First-principles data

Q: What does DD-RSH-CAM give for a vacant sulfur site (Va$_\text{S}$) in ordered ZrSe$_{1.5}$S$_{0.5}$ (No. 31) (remark: further charges may be stable)?
A: The transition level above valence band (+2/+1) is 0.96 eV and the transition level below conduction band (+2/+1) is 0.30 eV.

Task: estimate the r2SCAN with HSE06 band edges result for a hafnium-on-barium antisite defect (Hf$_\text{Ba}$) in Hf$_{3}$Ba$_{4}$O$_{10}$ (No. 139) (site 4e at 0 0 0.3) (remark: further charges may be stable).
Answer: transition level above valence band (+2/0) 4.53 eV

Q: What does r2SCAN+rVV10 with HSE06 band edges give for a nitrogen-for-oxygen substitution (N$_\text{O}$) in RuC$_{4}$O$_{4}$ (ruthenium tetracarbonyl) (No. 72) (site 8j at 0.09 0.4 0) (remark: further charges may be stable)?
A: The transition level above valence band (0/-1) is 1.00 eV and the transition level below conduction band (0/-1) is 2.11 eV.

Q: What does r2SCAN with HSE06 band edges give for a nitrogen-for-sulfur substitution (N$_\text{S}$) in SnLa$_{2}$S$_{5}$ (No. 55) (site 4g at 0.19 0.07 0)?
A: The transition level above valence band (+1/0) is 0.59 eV and the transition level below conduction band (+1/0) is 0.01 eV.

Q: What does r2SCAN with HSE06 band edges give for La on Ba's site in Ba3NF3 (P21/m) (site 2e at 0.08 0.25 0.37) (remark: further charges may be stable)?
A: The transition level above valence band (+1/0) is 2.26 eV and the transition level below conduction band (+1/0) is 0.01 eV.

Task: estimate the HSE result for a sodium-for-antimony substitution (Na$_\text{Sb}$) in orthorhombic antimony selenide (No. 62) (site 4c at 0.03 0.25 0.17) (remark: further charges may be stable).
Answer: transition level above valence band (0/-2) 0.48 eV and transition level below conduction band (0/-2) 0.97 eV

Task: estimate the r2SCAN+rVV10 with HSE06 band edges result for Tb on Pb's site in α-PbO (remark: further charges may be stable; 4f levels left out).
Answer: transition level above valence band (+1/0) 1.83 eV and transition level below conduction band (+1/0) 0.06 eV

Q: What does PBE0 give for Li on Mg's site in MgO (Fm-3m)?
A: The transition level above valence band (+1/0) is 0.39 eV and the transition level above valence band (0/-1) is 0.74 eV.
Experiment gives MgO (Fm-3m) a defect level above the valence band of 0.69 eV (single crystal, for Li, acceptor, Li on Mg site, [Li]0 to [Li]- + hole, thermal activation energy of relaxation, thermally stimulated depolarization).

Task: estimate the r2SCAN+rVV10 with HSE06 band edges result for hydrogen in an interstitial position (H$_\text{i}$) in ICl$_{3}$ (iodine trichloride) (No. 14).
Answer: transition level above valence band (+1/0) 1.32 eV, transition level below conduction band (+1/0) 1.57 eV, transition level above valence band (0/-1) 1.99 eV and transition level below conduction band (0/-1) 0.89 eV

Task: estimate the HSE result for a chlorine-for-oxygen substitution (Cl$_\text{O}$) in Sr$_{2}$P$_{6}$O$_{17}$ (No. 4) (site 2a at 0.46 0.52 0.56).
Answer: transition level above valence band (+1/-1) 4.32 eV and transition level below conduction band (+1/-1) 3.17 eV

Q: What does HSE give for a native dysprosium interstitial (Dy$_\text{i}$) in DyOF (dysprosium oxyfluoride) (No. 166) (remark: 4f levels left out)?
A: The transition level above valence band (+3/+2) is 4.20 eV, the transition level below conduction band (+3/+2) is 2.46 eV, the transition level above valence band (+2/+1) is 4.62 eV, the transition level below conduction band (+2/+1) is 2.04 eV, the transition level above valence band (+1/0) is 5.57 eV and the transition level below conduction band (+1/0) is 1.09 eV.

Q: What does HSE give for a native sulfur interstitial (S$_\text{i}$) in YPS$_{4}$ (yttrium thiophosphate) (No. 142)?
A: The transition level above valence band (+2/0) is 0.89 eV, the transition level below conduction band (+2/0) is 2.32 eV, the transition level above valence band (0/-2) is 2.54 eV and the transition level below conduction band (0/-2) is 0.67 eV.

Q: What does r2SCAN+rVV10 with HSE06 band edges give for a chlorine-for-sulfur substitution (Cl$_\text{S}$) in PdGeS$_{3}$ (No. 12) (site 4i at 0.13 0 0.97)?
A: The transition level above valence band (+1/0) is 1.77 eV, the transition level below conduction band (+1/0) is 0.46 eV, the transition level above valence band (0/-1) is 1.77 eV and the transition level below conduction band (0/-1) is 0.45 eV.

Task: estimate the r2SCAN with HSE06 band edges result for a vacant oxygen site (Va$_\text{O}$) in Ruddlesden-Popper strontium orthostannate (No. 139) (site 4e at 0 0 0.16) (remark: further charges may be stable).
Answer: transition level above valence band (+2/0) 2.83 eV and transition level below conduction band (+2/0) 1.68 eV

Q: What does HSE give for C on P's site in SrZnPF (P4/nmm) (remark: further charges may be stable)?
A: The transition level above valence band (0/-1) is 0.56 eV and the transition level below conduction band (0/-1) is 1.15 eV.

Task: estimate the r2SCAN with HSE06 band edges result for Te vacancy in CoGeTe (Pbca).
Answer: transition level above valence band (+1/0) 0.29 eV and transition level below conduction band (+1/0) 0.51 eV

Q: What does r2SCAN+rVV10 with HSE06 band edges give for an aluminum-on-tellurium antisite defect (Al$_\text{Te}$) in AlAuTe$_{2}$ (No. 84) (remark: further charges may be stable; From another starting structure this defect rearranged the whole cell, so a lower form exists, its energies are upper limits, and its levels may be wrong)?
A: The transition level above valence band (+1/-1) is 1.15 eV, the transition level below conduction band (+1/-1) is 1.27 eV, the transition level above valence band (-1/-2) is 2.13 eV, the transition level below conduction band (-1/-2) is 0.29 eV and the transition level above valence band (-2/-3) is 2.18 eV.

Q: What does r2SCAN with HSE06 band edges give for Si vacancy in K6Si2O7 (P21/c)?
A: The transition level above valence band (+2/+1) is 0.04 eV, the transition level below conduction band (+2/+1) is 5.21 eV, the transition level above valence band (+1/0) is 1.44 eV, the transition level below conduction band (+1/0) is 3.81 eV, the transition level above valence band (0/-1) is 3.01 eV and the transition level below conduction band (0/-1) is 2.25 eV.

Q: What does r2SCAN+rVV10 with HSE06 band edges give for a nitrogen-for-oxygen substitution (N$_\text{O}$) in C$_{3}$H$_{3}$InO$_{6}$ (indium formate) (No. 173) (site 6c at 0.02 0.58 0.76)?
A: The transition level above valence band (+1/-1) is 3.57 eV and the transition level below conduction band (+1/-1) is 3.23 eV.

Task: estimate the HSE result for a nitrogen-for-oxygen substitution (N$_\text{O}$) in AuOF (No. 148).
Answer: transition level above valence band (0/-1) 2.68 eV and transition level below conduction band (0/-1) 0.55 eV

Q: What does HSE give for a vacant hydrogen site (Va$_\text{H}$) in C$_{6}$H$_{3}$Cl$_{2}$OTl (No. 14) (site 4e at 0.14 0.68 0.57)?
A: The transition level above valence band (0/-1) is 1.53 eV and the transition level below conduction band (0/-1) is 2.25 eV.

Q: What does r2SCAN+rVV10 with HSE06 band edges give for interstitial Se in SiSe2 (P21/c) (remark: further charges may be stable)?
A: The transition level above valence band (+1/0) is 0.51 eV, the transition level below conduction band (+1/0) is 2.74 eV, the transition level above valence band (0/-2) is 2.95 eV and the transition level below conduction band (0/-2) is 0.29 eV.

Task: estimate the r2SCAN+rVV10 with HSE06 band edges result for a lithium-for-cadmium substitution (Li$_\text{Cd}$) in ordered CdTe$_{0.25}$Se$_{0.75}$ (No. 25) (site 1b at 0 0.5 0.04).
Answer: transition level above valence band (0/-1) 0.05 eV and transition level below conduction band (0/-1) 1.23 eV

Task: estimate the DD-RSH-CAM result for a zirconium-for-lanthanum substitution (Zr$_\text{La}$) in CuLa$_{3}$GeS$_{7}$ (No. 173).
Answer: transition level above valence band (+1/0) 2.25 eV, transition level below conduction band (+1/0) 0.80 eV, transition level above valence band (0/-3) 2.89 eV and transition level below conduction band (0/-3) 0.16 eV